PBEsol+DMFT predicts that rhombohedral IrPd₂AgO₆ in R3 has an electronic heat capacity coefficient γ of 16.84 mJ/(mol K²).

PBEsol+DMFT predicts that monoclinic Ru₂O₃ in C2/c (using the Nb₂O₃ cell parameters) has an electronic heat capacity coefficient γ of 8.960 mJ/(mol K²).

PBEsol+DMFT gives CoNi in R-3m an electronic heat capacity coefficient γ of 35.78 mJ/(mol K²).

PBEsol+DMFT predicts that MnFe2Ni in I4/mmm has an electronic heat capacity coefficient γ of 60.04 mJ/(mol K²).